DFT results

| compound | symmetry | theory | result |
|---|---|---|---|
| PtTi$_2$O$_6$ | P4$_2$/mnm, tetragonal | r²SCAN | cell volume V (18 atoms) 191.0 Å³; volume per atom 10.61 Å³ |
| Y$_3$As$_2$O | P4/nmm, tetragonal | r²SCAN | cell volume V (Z = 2) 260.0 Å³ |
| Ta$_5$Pd | C2/m, monoclinic | HSE06 | cell volume V (Z = 2) 210.1 Å³; volume per atom 17.51 Å³ |
| Cs$_2$Hg$_3$Zr$_2$S$_8$ | P$\bar{1}$, triclinic | r²SCAN | cell volume V (Z = 1) 454.4 Å³ |
| Cd$_2$GaAl$_2$ | P2/m, monoclinic | mBEEF | cell volume V 97.31 Å³; number of atoms in the cell 5; volume per atom 19.46 Å³ |
| HfWN | Cm | PBE | cell volume V 245.3 Å³; number of formula units Z 6 |
| YAg | Cmcm | HSE06 | cell volume V (Z = 4) 199.6 Å³ |
| InGa$_4$P$_3$As$_2$ | R3m, rhombohedral | AM05 | cell volume V (hexagonal axes) 681.1 Å³; number of atoms in the cell 30 |
| Be$_{27}$PoS$_{26}$ | F$\bar{4}$3m, cubic | r²SCAN | cell volume V 3203 Å³; number of formula units Z 4; volume per atom 14.83 Å³ |
| L12 ScAl$_3$ | Pm$\bar{3}$m, cubic | r²SCAN | cell volume V 68.20 Å³; number of formula units Z 1 |
| TaNb4Se2S2 | C2/m | PET-OMat-S (machine-learned potential) | cell volume V (18 atoms) 328.5 Å³ |
| Cu$_2$MgSnS$_4$ | P$\bar{3}$m1, trigonal | PBE | cell volume V (8 atoms) 186.5 Å³; volume per atom 23.31 Å³ |
| Mg$_3$ZrRh$_4$ | R$\bar{3}$m, rhombohedral | PET-MAD-S 1.6 (machine-learned potential) | cell volume V (hexagonal axes, 24 atoms) 368.9 Å³; volume per atom 15.37 Å³ |
| Ru$_2$Co$_4$Ni | R3m, rhombohedral | MACE-MPA-0 (machine-learned potential) | cell volume V (hexagonal axes, 21 atoms) 252.6 Å³ |
| CsRbLaRuO6 | F-43m | SCAN+rVV10 | cell volume V 629.5 Å³; number of formula units Z 4 |
| NiSe2 | P-3m1 | rev-vdW-DF2 | cell volume V (Z = 1) 53.73 Å³ |